Calculated properties

Q: What does HSEsol give for Zr2TeO6 (space group P21/c)?
A: The formation energy from the elements is -2.77 eV per atom.

Task: estimate the r2SCAN meta-GGA result for Pt2Pd6W (space group C2/m).
Answer: bulk modulus B0 222 GPa

Q: What does PET-OMAD-S (machine-learned potential) give for SnZn2SrGe (space group I4mm)?
A: The softest optical mode frequency at q = 0 (negative if unstable) is -58.10 cm^-1.

Q: What does DFT (PBEsol) give for ZnHfN2 (space group P3m1)?
A: The calculated lowest direct band-gap energy E_dir is 2.546 eV.